Calculated properties

Compound  Space group  Theory  Refractive index at 589 nm (along a)  Refractive index at 589 nm (along b)  Refractive index at 589 nm (along c)
Na2UF6  Immm  r2SCAN+U shifted to the HSE06 gap  1.49  1.50  1.52